DFT results

SrGa$_5$ [I4/mmm] was studied in r²SCAN, where its energy above hull equals 24 meV/atom, its cohesive energy equals 3.04 eV/atom, its states at Fermi level equals 0.27 per eV per atom, its unenhanced Sommerfeld coefficient equals 3.78 mJ/(mol K²) and its density equals 5.75 g/cm³.
LaAgGa [P-6m2] was studied in r²SCAN, where its energy above hull equals 24 meV/atom, its cohesive energy equals 3.75 eV/atom, its states at Fermi level equals 0.43 per eV per atom, its unenhanced Sommerfeld coefficient equals 3.06 mJ/(mol K²) and its density equals 7.30 g/cm³.
La$_2$Mn$_3$Ge$_5$ [Ibam] was studied in r²SCAN, where its energy above hull equals 84 meV/atom, its cohesive energy equals 4.21 eV/atom, its states at Fermi level equals 0.45 per eV per atom, its unenhanced Sommerfeld coefficient equals 10.7 mJ/(mol K²) and its density equals 6.82 g/cm³.
Within r²SCAN, La$_2$Ag$_3$ZnAl$_4$ [P-4m2] is found to have an energy above hull of 26 meV/atom, a cohesive energy of 3.63 eV/atom, a states at Fermi level of 0.50 per eV per atom, an unenhanced Sommerfeld coefficient of 11.8 mJ/(mol K²) and a density of 6.11 g/cm³.
Sc12MgFe6 [Im-3] was studied in r²SCAN, where its energy above hull equals 127 meV/atom, its cohesive energy equals 4.06 eV/atom, its states at Fermi level equals 0.99 per eV per atom, its unenhanced Sommerfeld coefficient equals 44.3 mJ/(mol K²) and its density equals 3.90 g/cm³.
Within r²SCAN, BaCaLa$_2$Ir [P4/mmm] is found to have an energy above hull of 51 meV/atom, a cohesive energy of 4.18 eV/atom, a states at Fermi level of 0.73 per eV per atom, an unenhanced Sommerfeld coefficient of 8.65 mJ/(mol K²), a density of 5.57 g/cm³ and a formation energy with spin-orbit coupling of -0.343 eV/atom.
Within r²SCAN, Y$_2$CoAs [Amm2] is found to have an energy above hull of 97 meV/atom, a cohesive energy of 4.83 eV/atom, a states at Fermi level of 0.39 per eV per atom, an unenhanced Sommerfeld coefficient of 3.64 mJ/(mol K²) and a density of 5.98 g/cm³.
Within r²SCAN, YSc$_5$Ru$_4$ [P4/mmm] is found to have an energy above hull of 51 meV/atom, a cohesive energy of 5.42 eV/atom, a states at Fermi level of 0.70 per eV per atom, an unenhanced Sommerfeld coefficient of 16.4 mJ/(mol K²) and a density of 6.35 g/cm³.
Sr2Ir2InSn3 [Cm] was studied in r²SCAN, where its energy above hull equals 0.0 meV/atom, its cohesive energy equals 4.35 eV/atom, its states at Fermi level equals 0.44 per eV per atom, its unenhanced Sommerfeld coefficient equals 8.24 mJ/(mol K²), its density equals 8.80 g/cm³ and its formation energy with spin-orbit coupling equals -0.586 eV/atom.
BaCa$_3$Rh [Pm-3m] was studied in r²SCAN, where its energy above hull equals 20 meV/atom, its cohesive energy equals 2.97 eV/atom, its states at Fermi level equals 0.52 per eV per atom, its unenhanced Sommerfeld coefficient equals 6.15 mJ/(mol K²) and its density equals 3.24 g/cm³.
Sc5Ge2Sb2 [Cmce] was studied in r²SCAN, where its energy above hull equals 0.0 meV/atom, its cohesive energy equals 4.69 eV/atom, its states at Fermi level equals 0.76 per eV per atom, its unenhanced Sommerfeld coefficient equals 16.20 mJ/(mol K²), its density equals 5.15 g/cm³ and its formation energy with spin-orbit coupling equals -1.029 eV/atom.
Ba2MgAg3Bi4 [P-4m2] was studied in r2SCAN+rVV10, where its energy above hull equals 23 meV/atom, its cohesive energy equals 3.15 eV/atom, its states at Fermi level equals 0.11 per eV per atom, its unenhanced Sommerfeld coefficient equals 2.7 mJ/(mol K²), its density equals 8.25 g/cm³ and its formation energy with spin-orbit coupling equals -0.526 eV/atom.
Within r²SCAN, VCo6Ga [P4/mmm] is found to have an energy above hull of 130 meV/atom, a cohesive energy of 4.51 eV/atom, a states at Fermi level of 0.82 per eV per atom, an unenhanced Sommerfeld coefficient of 15.52 mJ/(mol K²) and a density of 8.72 g/cm³.
La$_6$Ga$_2$Sn [Immm] was studied in r²SCAN, where its energy above hull equals 55 meV/atom, its cohesive energy equals 4.15 eV/atom, its states at Fermi level equals 0.80 per eV per atom, its unenhanced Sommerfeld coefficient equals 17.01 mJ/(mol K²), its density equals 6.18 g/cm³ and its formation energy with spin-orbit coupling equals -0.538 eV/atom.
AgAu$_2$Sn$_3$ [Pnma] was studied in r²SCAN, where its energy above hull equals 59 meV/atom, its cohesive energy equals 3.29 eV/atom, its states at Fermi level equals 0.33 per eV per atom, its unenhanced Sommerfeld coefficient equals 4.74 mJ/(mol K²), its density equals 10.58 g/cm³ and its formation energy with spin-orbit coupling equals -0.038 eV/atom.
Sr2Cu2In [Cmmm] was studied in r²SCAN, where its energy above hull equals 66 meV/atom, its cohesive energy equals 2.96 eV/atom, its states at Fermi level equals 0.62 per eV per atom, its unenhanced Sommerfeld coefficient equals 7.35 mJ/(mol K²) and its density equals 5.31 g/cm³.
La$_4$SbAs$_2$P [P2/m] was studied in r2SCAN+rVV10, where its energy above hull equals 34 meV/atom, its cohesive energy equals 5.39 eV/atom, its states at Fermi level equals 0.03 per eV per atom, its unenhanced Sommerfeld coefficient equals 0.64 mJ/(mol K²), its density equals 5.87 g/cm³ and its formation energy with spin-orbit coupling equals -1.722 eV/atom.
InNb$_2$O$_6$ [C2/m] was studied in r²SCAN, where its energy above hull equals 109 meV/atom, its cohesive energy equals 6.10 eV/atom, its states at Fermi level equals 0.35 per eV per atom, its unenhanced Sommerfeld coefficient equals 7.29 mJ/(mol K²) and its density equals 5.41 g/cm³.
Pd$_4$Ag$_4$Au$_5$ [I4/m] was studied in r²SCAN, where its energy above hull equals 23 meV/atom, its cohesive energy equals 3.56 eV/atom, its states at Fermi level equals 0.29 per eV per atom, its unenhanced Sommerfeld coefficient equals 9.0 mJ/(mol K²), its density equals 14.2 g/cm³ and its formation energy with spin-orbit coupling equals -0.099 eV/atom.
Within r2SCAN+rVV10, CaLaTeSe [R3m] is found to have an energy above hull of 66 meV/atom, a cohesive energy of 4.95 eV/atom, a states at Fermi level of 0.46 per eV per atom, an unenhanced Sommerfeld coefficient of 4.36 mJ/(mol K²), a density of 5.39 g/cm³ and a formation energy with spin-orbit coupling of -2.031 eV/atom.
Within r²SCAN, HfAgGa [P-6m2] is found to have an energy above hull of 139 meV/atom, a cohesive energy of 4.29 eV/atom, a states at Fermi level of 0.47 per eV per atom, an unenhanced Sommerfeld coefficient of 3.36 mJ/(mol K²), a density of 11.06 g/cm³ and a formation energy with spin-orbit coupling of -0.264 eV/atom.
Within r²SCAN, CaScNi$_{10}$ [Pmmm] is found to have an energy above hull of 8 meV/atom, a cohesive energy of 4.55 eV/atom, a states at Fermi level of 0.76 per eV per atom, an unenhanced Sommerfeld coefficient of 21.5 mJ/(mol K²) and a density of 7.19 g/cm³.
Mg$_2$Ni$_3$P [R-3m] was studied in r²SCAN, where its energy above hull equals 0.0 meV/atom, its cohesive energy equals 3.94 eV/atom, its states at Fermi level equals 0.52 per eV per atom, its unenhanced Sommerfeld coefficient equals 7.38 mJ/(mol K²) and its density equals 5.61 g/cm³.
Ba$_2$MgZn$_4$Si$_3$ [P-4m2] was studied in r²SCAN, where its energy above hull equals 72 meV/atom, its cohesive energy equals 2.86 eV/atom, its states at Fermi level equals 0.26 per eV per atom, its unenhanced Sommerfeld coefficient equals 6.1 mJ/(mol K²) and its density equals 5.01 g/cm³.
Within r²SCAN, Zr$_6$BP$_2$ [P-62m] is found to have an energy above hull of 41 meV/atom, a cohesive energy of 6.20 eV/atom, a states at Fermi level of 0.22 per eV per atom, an unenhanced Sommerfeld coefficient of 4.59 mJ/(mol K²) and a density of 6.36 g/cm³.
Within r²SCAN, NbVW2 [Immm] is found to have an energy above hull of 45 meV/atom, a cohesive energy of 6.80 eV/atom, a states at Fermi level of 0.79 per eV per atom, an unenhanced Sommerfeld coefficient of 7.40 mJ/(mol K²), a density of 13.53 g/cm³ and a formation energy with spin-orbit coupling of -0.027 eV/atom.
Within r2SCAN+U+rVV10, Fe$_2$ICl$_6$ [C2/c] is found to have an energy above hull of 119 meV/atom, a states at Fermi level of 0.11 per eV per atom, an unenhanced Sommerfeld coefficient of 2.25 mJ/(mol K²), a density of 2.70 g/cm³ and a formation energy with spin-orbit coupling of -0.818 eV/atom.
Mg$_3$PdIn$_3$ [P6$_3$/mmc] was studied in r²SCAN, where its energy above hull equals 64 meV/atom, its cohesive energy equals 2.60 eV/atom, its states at Fermi level equals 0.31 per eV per atom, its unenhanced Sommerfeld coefficient equals 5.11 mJ/(mol K²) and its density equals 5.85 g/cm³.
Within r²SCAN, Y$_3$ScMg$_4$ [P4/mmm] is found to have an energy above hull of 7 meV/atom, a cohesive energy of 2.99 eV/atom, a states at Fermi level of 0.90 per eV per atom, an unenhanced Sommerfeld coefficient of 16.96 mJ/(mol K²) and a density of 3.19 g/cm³.
Within r²SCAN, Ta$_7$Ir$_6$ [R-3m] is found to have an energy above hull of 60 meV/atom, a cohesive energy of 8.15 eV/atom, a states at Fermi level of 0.84 per eV per atom, an unenhanced Sommerfeld coefficient of 25.6 mJ/(mol K²), a density of 18.84 g/cm³ and a formation energy with spin-orbit coupling of -0.599 eV/atom.
ZrVIr [Imma] was studied in r²SCAN, where its energy above hull equals 0.0 meV/atom, its cohesive energy equals 6.58 eV/atom, its states at Fermi level equals 0.63 per eV per atom, its unenhanced Sommerfeld coefficient equals 4.47 mJ/(mol K²), its density equals 11.28 g/cm³ and its formation energy with spin-orbit coupling equals -0.757 eV/atom.
Mn$_2$InO$_4$ [I4$_1$/amd] was studied in r2SCAN+U, where its energy above hull equals 80 meV/atom, its states at Fermi level equals 0.36 per eV per atom, its unenhanced Sommerfeld coefficient equals 5.88 mJ/(mol K²) and its density equals 5.62 g/cm³.